{"compound": "TaNbZn4", "space_group": "F-43m", "method": "DFT-r2SCAN", "remark": "metallic, and in good metals electrons carry most of the heat", "Pugh's ratio B/G": 1.60, "speed of sound (longitudinal) [km s⁻¹]": 5.43, "sound velocity vT (shear mode) [km s⁻¹]": 3.17, "mean sound speed [km s⁻¹]": 3.52, "Debye temperature (ΘD) [K]": 428, "theoretical minimum κL [W/m-K]": 1.1}
{"compound": "CsTi2Cl7", "space_group": "P2/c, No. 13", "method": "r2SCAN+U+rVV10", "Pugh's ratio B/G": 1.59, "speed of sound (longitudinal) [km s⁻¹]": 3.58, "sound velocity vT (shear mode) [km s⁻¹]": 2.09, "mean sound speed [km s⁻¹]": 2.32, "Debye temperature (ΘD) [K]": 233, "theoretical minimum κL [W/m-K]": 0.49}
{"compound": "Mg3Rh2Pt", "space_group": "P-3m1, No. 164", "method": "DFT-r2SCAN", "remark": "metallic, and in good metals electrons carry most of the heat", "Pugh's ratio B/G": 1.94, "speed of sound (longitudinal) [km s⁻¹]": 5.04, "sound velocity vT (shear mode) [km s⁻¹]": 2.78, "mean sound speed [km s⁻¹]": 3.10, "Debye temperature (ΘD) [K]": 375, "theoretical minimum κL [W/m-K]": 0.97}
{"compound": "beta-GeSe2", "space_group": "P21/c", "method": "r2SCAN+rVV10", "Pugh's ratio B/G": 1.47, "speed of sound (longitudinal) [km s⁻¹]": 2.50, "sound velocity vT (shear mode) [km s⁻¹]": 1.49, "mean sound speed [km s⁻¹]": 1.65, "Debye temperature (ΘD) [K]": 159, "theoretical minimum κL [W/m-K]": 0.32}
{"compound": "Pd4Ag2Au5", "space_group": "P-1, No. 2", "method": "DFT-r2SCAN", "remark": "metallic, and in good metals electrons carry most of the heat", "Pugh's ratio B/G": 3.79, "speed of sound (longitudinal) [km s⁻¹]": 3.74, "sound velocity vT (shear mode) [km s⁻¹]": 1.65, "mean sound speed [km s⁻¹]": 1.87, "Debye temperature (ΘD) [K]": 219, "theoretical minimum κL [W/m-K]": 0.61}
{"compound": "VMoB2", "space_group": "Amm2, No. 38", "method": "DFT-r2SCAN", "remark": "metallic, and in good metals electrons carry most of the heat", "Pugh's ratio B/G": 1.37, "speed of sound (longitudinal) [km s⁻¹]": 9.15, "sound velocity vT (shear mode) [km s⁻¹]": 5.57, "mean sound speed [km s⁻¹]": 6.15, "Debye temperature (ΘD) [K]": 860, "theoretical minimum κL [W/m-K]": 2.5}
{"compound": "C8H6Cl4CuN4", "space_group": "P21/c, No. 14", "method": "r2SCAN+rVV10", "Pugh's ratio B/G": 1.96, "speed of sound (longitudinal) [km s⁻¹]": 3.71, "sound velocity vT (shear mode) [km s⁻¹]": 2.04, "mean sound speed [km s⁻¹]": 2.28, "Debye temperature (ΘD) [K]": 294, "theoretical minimum κL [W/m-K]": 0.81}
{"compound": "LaCo2Zn", "space_group": "R-3m", "method": "DFT-r2SCAN", "remark": "metallic, and in good metals electrons carry most of the heat", "Pugh's ratio B/G": 2.70, "speed of sound (longitudinal) [km s⁻¹]": 4.23, "sound velocity vT (shear mode) [km s⁻¹]": 2.11, "mean sound speed [km s⁻¹]": 2.36, "Debye temperature (ΘD) [K]": 263, "theoretical minimum κL [W/m-K]": 0.66}